Calculated properties

Task: estimate the r²SCAN result for tetragonal TlSb₄F₁₃ (I4̄, #82).
Answer: powder d 0.18 pm/V, largest d with pump and harmonic polarised alike 0.25 pm/V and Miller ratio 0.033 pm/V

Q: What does r²SCAN give for AgAlSiS4 (I-4)?
A: The powder d is 7.68 pm/V, the largest d with pump and harmonic polarised alike is 10.5 pm/V and the Miller ratio is 0.125 pm/V.

Q: What does r²SCAN give for tetragonal Zn₂SnGeN₄ (I4̄, #82)?
A: The powder d is 4.75 pm/V, the largest d with pump and harmonic polarised alike is 6.48 pm/V and the Miller ratio is 0.029 pm/V.

Q: What does r²SCAN give for tetragonal Rb₃Ta(O₂)₄ (I4̄2m, #121)?
A: The powder d is 0.54 pm/V, the largest d with pump and harmonic polarised alike is 0.73 pm/V and the Miller ratio is 0.128 pm/V.